ZnSi2O5 (Cccm) | r2SCAN | electronic contribution to the dielectric constant: 2.37 | min ω_opt(Γ): 19 cm⁻¹ | wavenumber of the highest vibrational mode at the Brillouin zone center with TO–LO splitting: 1280 cm⁻¹
monazite-type LaAsO4 (P21/c) | HSE06 | electronic contribution to the dielectric constant: 3.40 | real part of the refractive index: 1.84 | linear birefringence: 0.055 | reflectivity below the band gap: 0.088 | electronic polarisability: 8.86 Å³ per formula unit
Ca3BiO3Cl3 (Pnma) | HSE06 | electronic contribution to the dielectric constant: 3.31 | real part of the refractive index: 1.82 | linear birefringence: 0.033 | reflectivity below the band gap: 0.084 | electronic polarisability: 20.7 Å³ per formula unit
magnesium hafnate (MgHfO3) (R-3) | r2SCAN | electronic contribution to the dielectric constant: 3.71 | phonon contribution to the static permittivity: 10.2 | real part of the refractive index: 1.93 | linear birefringence: 0.136 | reflectivity below the band gap: 0.100 | electronic polarisability: 6.49 Å³ per formula unit
zinc nickel manganese oxide (ZnNiMnO4) (P4_122) | HSE06 | electronic contribution to the dielectric constant: 5.16 | real part of the refractive index: 2.27 | linear birefringence: 0.018 | reflectivity below the band gap: 0.151 | electronic polarisability: 9.84 Å³ per formula unit
hexagonal perovskite rubidium magnesium hydride (P6_3/mmc) | r2SCAN | electronic contribution to the dielectric constant: 3.29 | phonon contribution to the static permittivity: 4.63 | real part of the refractive index: 1.81 | linear birefringence: 0.006 | reflectivity below the band gap: 0.084 | electronic polarisability: 7.37 Å³ per formula unit
NiTi4(PO4)6 (R-3) | HSE06 | electronic contribution to the dielectric constant: 3.37 | real part of the refractive index: 1.84 | linear birefringence: 0.034 | reflectivity below the band gap: 0.087 | electronic polarisability: 45.9 Å³ per formula unit
CaMgSnO4 (Imma) | HSE06 | electronic contribution to the dielectric constant: 3.20 | real part of the refractive index: 1.79 | linear birefringence: 0.100 | reflectivity below the band gap: 0.080 | electronic polarisability: 9.25 Å³ per formula unit
1T-HfSe2 (P-3m1) | HSE06 | electronic contribution to the dielectric constant: 8.67 | real part of the refractive index: 2.95 | linear birefringence: 0.837 | reflectivity below the band gap: 0.243 | electronic polarisability: 13.0 Å³ per formula unit [observed: electronic permittivity = 8.05 (CdI2 type, in the basal plane, 298 K, infrared reflectance), refractive index = 2.84]
Pb2(PO4)I (P2_1/c) | r2SCAN | electronic contribution to the dielectric constant: 4.40 | phonon contribution to the static permittivity: 20.9 | real part of the refractive index: 2.10 | linear birefringence: 0.138 | reflectivity below the band gap: 0.126 | electronic polarisability: 20.6 Å³ per formula unit
Ag2HgSiSeS3 (Cm) | HSE06 | electronic contribution to the dielectric constant: 6.44 | real part of the refractive index: 2.54 | linear birefringence: 0.139 | reflectivity below the band gap: 0.189 | electronic polarisability: 28.5 Å³ per formula unit
BaHfGe2O7 (C2) | r2SCAN | electronic contribution to the dielectric constant: 3.48 | phonon contribution to the static permittivity: 9.69 | real part of the refractive index: 1.86 | linear birefringence: 0.056 | reflectivity below the band gap: 0.091 | electronic polarisability: 17.1 Å³ per formula unit
CaMg2SbAs (P3m1) | r²SCAN and r²SCAN+rVV10 | electronic contribution to the dielectric constant: 8.40 | phonon contribution to the static permittivity: 6.08 | real part of the refractive index: 2.90 | linear birefringence: 0.065 | reflectivity below the band gap: 0.237 | electronic polarisability: 21.7 Å³ per formula unit
TiTa(PO4)3 (R3c) | HSE06 | electronic contribution to the dielectric constant: 3.10 | real part of the refractive index: 1.76 | linear birefringence: 0.035 | reflectivity below the band gap: 0.076 | electronic polarisability: 23.2 Å³ per formula unit
magnesium tantalum vanadium oxide (Mg2TaVO6) (R3) | r²SCAN+U and HSE06 | electronic contribution to the dielectric constant: 4.14 | phonon contribution to the static permittivity: 16.8 | real part of the refractive index: 2.04 | linear birefringence: 0.016 | reflectivity below the band gap: 0.116 | electronic polarisability: 12.9 Å³ per formula unit
LiNd2OsO6 (P21/c) | HSE06 | electronic contribution to the dielectric constant: 4.65 | real part of the refractive index: 2.16 | linear birefringence: 0.061 | reflectivity below the band gap: 0.134 | electronic polarisability: 15.9 Å³ per formula unit
barium tetragermanate-type BaSi4O9 (P321) | HSE06 | electronic contribution to the dielectric constant: 2.80 | real part of the refractive index: 1.67 | linear birefringence: 0.034 | reflectivity below the band gap: 0.064 | electronic polarisability: 14.7 Å³ per formula unit
sodium tantalum oxide (NaTa3O8) (Ibam) | r2SCAN | electronic contribution to the dielectric constant: 5.18 | phonon contribution to the static permittivity: 37.2 | real part of the refractive index: 2.28 | linear birefringence: 0.099 | reflectivity below the band gap: 0.152 | electronic polarisability: 18.4 Å³ per formula unit
yttrium cobalt iodide (Y7CoI12) (R-3) | r²SCAN and r²SCAN+rVV10 | electronic contribution to the dielectric constant: 7.04 | phonon contribution to the static permittivity: 3.47 | real part of the refractive index: 2.65 | linear birefringence: 0.326 | reflectivity below the band gap: 0.205 | electronic polarisability: 116 Å³ per formula unit
silver gallium tin selenide (AgGaSnSe4) (I-4) | HSE06 | electronic contribution to the dielectric constant: 7.03 | real part of the refractive index: 2.65 | linear birefringence: 0.029 | reflectivity below the band gap: 0.204 | electronic polarisability: 29.8 Å³ per formula unit
C5H6BiCl4N (Cc) | r²SCAN and r²SCAN+rVV10 | electronic contribution to the dielectric constant: 3.22 | phonon contribution to the static permittivity: 4.01 | real part of the refractive index: 1.79 | linear birefringence: 0.107 | reflectivity below the band gap: 0.081 | electronic polarisability: 26.1 Å³ per formula unit
sodium lithium selenide (NaLiSe) (Pnma) | r2SCAN | electronic contribution to the dielectric constant: 4.15 | phonon contribution to the static permittivity: 5.31 | real part of the refractive index: 2.04 | linear birefringence: 0.016 | reflectivity below the band gap: 0.117 | electronic polarisability: 7.15 Å³ per formula unit
K2Si2S5 (C2/c) | r2SCAN | electronic contribution to the dielectric constant: 3.63
magnesium mercury oxide (Mg3HgO4) (Cmmm) | r2SCAN | electronic contribution to the dielectric constant: 4.16 | phonon contribution to the static permittivity: 15.7 | real part of the refractive index: 2.04 | linear birefringence: 0.040 | reflectivity below the band gap: 0.117 | electronic polarisability: 10.5 Å³ per formula unit